Calculated properties

## CrPd₂O₆ (P-1), at 300 K
r2SCAN+rVV10 results
intragrain lattice thermal conductivity along a for a grain size of 100 nm: 22 W/mK
intragranular κ_lat along the b axis (grain size 100 nm): 7.4 W/mK
single-grain lattice thermal conductivity κl (c axis, 100 nm grain): 10 W/mK

## Al₂MgSiN₄ (I-42m), at 600 K
r²SCAN results
intragrain lattice thermal conductivity along a for a grain size of 100 nm: 32 W/mK
intragranular κ_lat along the b axis (grain size 100 nm): 32 W/mK
single-grain lattice thermal conductivity κl (c axis, 100 nm grain): 30 W/mK

## AlGaCaSe₄ (P4/nbm), at 600 K
r2SCAN+rVV10 results
intragrain lattice thermal conductivity along a for a grain size of 100 nm: 0.78 W/mK
intragranular κ_lat along the b axis (grain size 100 nm): 0.78 W/mK
single-grain lattice thermal conductivity κl (c axis, 100 nm grain): 1.5 W/mK

## CrMnSb₂O₈ (Cmmm), at 300 K
r2SCAN+U results
intragrain lattice thermal conductivity along a for a grain size of 100 nm: 14 W/mK
intragranular κ_lat along the b axis (grain size 100 nm): 9.6 W/mK
single-grain lattice thermal conductivity κl (c axis, 100 nm grain): 24 W/mK

## V₃CrGaSe₈ (R3m), at 600 K
r²SCAN results
intragrain lattice thermal conductivity along a for a grain size of 100 nm: 1.9 W/mK
intragranular κ_lat along the b axis (grain size 100 nm): 1.9 W/mK
single-grain lattice thermal conductivity κl (c axis, 100 nm grain): 1.8 W/mK

## CrMn₅O₁₂ (C2/m), at 300 K
r2SCAN+U+rVV10 results
intragrain lattice thermal conductivity along a for a grain size of 100 nm: 51 W/mK
intragranular κ_lat along the b axis (grain size 100 nm): 46 W/mK
single-grain lattice thermal conductivity κl (c axis, 100 nm grain): 3.5 W/mK

## HgCuAgGeSe₄ (I-4), at 300 K
r2SCAN+rVV10 results
intragrain lattice thermal conductivity along a for a grain size of 100 nm: 0.55 W/mK
intragranular κ_lat along the b axis (grain size 100 nm): 0.55 W/mK
single-grain lattice thermal conductivity κl (c axis, 100 nm grain): 0.45 W/mK

## CoMg₁₄CaO₁₆ (P4/mmm), at 300 K
r2SCAN+U results
intragrain lattice thermal conductivity along a for a grain size of 100 nm: 9.4 W/mK
intragranular κ_lat along the b axis (grain size 100 nm): 9.4 W/mK
single-grain lattice thermal conductivity κl (c axis, 100 nm grain): 11 W/mK

## Zr₉S₂ (I4₁/amd), at 300 K
r²SCAN results
remark: metallic, and in good metals electrons carry most of the heat; the lattice part leaves out scattering by electrons, so may be too high
intragrain lattice thermal conductivity along a for a grain size of 100 nm: 2.8 W/mK
intragranular κ_lat along the b axis (grain size 100 nm): 2.8 W/mK
single-grain lattice thermal conductivity κl (c axis, 100 nm grain): 2.2 W/mK